Calculated properties

Q: What does r2SCAN+rVV10 give for a (110)-oriented surface of tantalum tetratelluride (P4/mcc) (terminated by Te over Te and Ta)?
A: The surface energy σ is 0.3 J/m2.

Q: What does r2SCAN+rVV10 give for a (101)-oriented surface of Ag2Al2STe3 (C2)?
A: The surface energy σ is 0.5 J/m2.

Task: estimate the r2SCAN result for a (010)-oriented surface of ClIn7MoP15Sn4Zn4 (P1).
Answer: surface energy σ 0.6 J/m2

Task: estimate the r2SCAN result for a (010)-oriented surface of silver gallium oxide (Pna21) (terminated by O over AgGa).
Answer: surface energy σ 1.2 J/m2

Task: estimate the r2SCAN result for a (110)-oriented surface of Ag8Ba16O32PrSc7 (I4/mmm).
Answer: surface energy σ 0.8 J/m2

Q: What does PBEsol give for a (11-20)-oriented surface of Ir2NiRu3 (P3m1) (8.1 Å thick film)?
A: The surface energy σ is 3.5 J/m2.

Q: What does TM give for a (001)-oriented surface of Au3Sc (Pmmn) (10.0 Å thick film)?
A: The surface energy σ is 1.4 J/m2.

Q: What does r2SCAN give for a (110)-oriented surface of Mg3N4Tc (Pmn21)?
A: The surface energy σ is 1.2 J/m2.

Task: estimate the r2SCAN+rVV10 result for the (20-1) surface of GaS (C2/m).
Answer: surface energy σ 0.1 J/m2

Q: What does r2SCAN+U give for a (100)-oriented surface of orthorhombic FeLuO3?
A: The surface energy σ is 1.4 J/m2.

Q: What does r2SCAN+U give for a (11-1)-oriented surface of Ag2MnO4Zn (P2/m) (terminated by O over O and Ag2ZnMn)?
A: The surface energy σ is 0.8 J/m2.

Task: estimate the r2SCAN+rVV10 result for a (100)-oriented surface of ClMnO3Sr2 (P4/nmm) (7.7 Å thick film) (remark: doubtful: it includes the strain energy of another functional's geometry).
Answer: surface energy σ 1.0 J/m2

Task: estimate the r2SCAN+rVV10 result for the (31-1) surface of Cs2GeCl4 (C2/m).
Answer: surface energy σ 0.2 J/m2

Task: estimate the r2SCAN+D4 result for a (100)-oriented surface of As2Hg (I4122) (remark: perhaps lowered by a distortion).
Answer: surface energy σ 0.5 J/m2

Q: What does PBEsol give for a (211)-oriented surface of CsCl-type ruthenium monosilicide?
A: The surface energy σ is 2.2 J/m2.

Task: estimate the r2SCAN result for the (110) surface of KLa2NbO6 (P21/c).
Answer: surface energy σ 0.7 J/m2

Task: estimate the r2SCAN+U result for a (001)-oriented surface of barium chromate(V) (C2) (terminated by Ba over 3 O).
Answer: surface energy σ 0.5 J/m2

Task: estimate the PBEsol result for a (010)-oriented surface of As3BGa3N (Cm) (7.3 Å thick film).
Answer: surface energy σ 0.3 J/m2

Task: estimate the r2SCAN result for the (102) surface of RhCu2Al7 (P4/mnc).
Answer: surface energy σ 1.4 J/m2

Task: estimate the r2SCAN+rVV10 result for the (411) surface of PdP4F12 (I-43m).
Answer: surface energy σ 0.1 J/m2

Task: estimate the r2SCAN result for a (110)-oriented surface of B3BeMn (P2/m).
Answer: surface energy σ 2.1 J/m2

Task: estimate the r2SCAN+SOC result for a (100)-oriented surface of Ga4Y (Imma) (6.6 Å thick film) (remark: doubtful: it includes the strain energy of another functional's geometry).
Answer: surface energy σ 0.9 J/m2

Q: What does r2SCAN+U give for a (101)-oriented surface of NaFe(SO4)F·2H2O (P21/m) (terminated by 2 H over 2 H, 2 O, O and NaS)?
A: The surface energy σ is 0.2 J/m2.

Task: estimate the r2SCAN result for a (010)-oriented surface of double perovskite MnNiO6Sc2.
Answer: surface energy σ 1.7 J/m2

Q: What does HSE12s give for the (001) surface of Co2Ag2Cu (C2/m) (11.0 Å film) (remark: doubtful: it includes the strain energy of another functional's geometry)?
A: The surface energy σ is 1.0 J/m2.

Q: What does r2SCAN+rVV10 give for a (210)-oriented surface of barium ditelluride (Pnma) (terminated by Ba over 2 Te)?
A: The surface energy σ is 0.5 J/m2.

Task: estimate the r2SCAN+rVV10 result for a (101)-oriented surface of AlInLi2Te4 (I-4).
Answer: surface energy σ 0.5 J/m2

Task: estimate the r2SCAN result for a (130)-oriented surface of silicon ditelluride (Ibam).
Answer: surface energy σ 0.0 J/m2

Task: estimate the r2SCAN result for a (0001)-oriented surface of BaO6PbTe (P312) (remark: perhaps lowered by a distortion).
Answer: surface energy σ 1.5 J/m2

Task: estimate the r2SCAN result for a (110)-oriented surface of Al2B2Ru3 (Cmmm) (terminated by Al over B).
Answer: surface energy σ 2.7 J/m2

Task: estimate the BLYP result for a (100)-oriented surface of Mg3Rh2Zn4 (C2/m) (16.6 Å thick film) (remark: doubtful: it includes the strain energy of another functional's geometry).
Answer: surface energy σ 1.1 J/m2

Task: estimate the r2SCAN result for a (100)-oriented surface of B2FeRh3Ru2Sc2 (Pbam).
Answer: surface energy σ 2.5 J/m2